α-alumina (space group R-3c, rhombohedral), C-Si pair (C_O–Si_Al) / PBE0 (remark: C_O–Si_Al(+5) has rearranged away from the named sites; C_O–Si_Al(+5) may not be converged; the host may rearrange around C_O–Si_Al(+5); C_O(+4) may not be converged) / binding energy Eb (energy released on pairing) for C_O•••• + Si_Al• ⇌ (C_O–Si_Al)••••• -0.88 eV
PtRuO4 (space group Cmmm, orthorhombic) / WC / lowest optical-branch frequency at the BZ center (negative for an imaginary mode) -70.84 cm-1
PtGeSi (space group F-43m) / LDA / formation enthalpy 0.0 eV atom⁻¹
amorphous Ta52Ti28Nb20 oxide / r2SCAN+rVV10 (remark: a learned potential made the glass) / material density 5.951 g/cm^3 / E-modulus 88.584 GPa / mean cation coordination number 5.546 / average nearest-neighbor bond length 1.948 Å / per-atom formation energy -3.046 eV atom⁻¹
kiddcreekite (WSnCu6S8) / HSE06 with spin–orbit coupling / undoped electrical conductivity over relaxation time at 900 K 0.00035 ×10¹⁸ per Ω m s
K2B4O7 (space group P-1) / vdW-DF-cx / calculated electronic band gap 5.1 eV
monoclinic bismuth vanadate (010)/titanium trisulfide (001) / r2SCAN+rVV10 with HSE06 band edges / valence band offset (BiVO4 relative to TiS3) -1.85 eV
IrCoSrGe2 (space group I-4m2, tetragonal) / r²SCAN / Vzz(Sr) -4.97 ×10²¹ V/m² / η of the EFG at Sr 0.01 / magnitude of CQ(Sr) 36.6 MHz / position of the highest-frequency peak in the strontium NQR spectrum 6.10 MHz / Vzz(Co) -3.82 ×10²¹ V/m² / η of the EFG at Co 0.07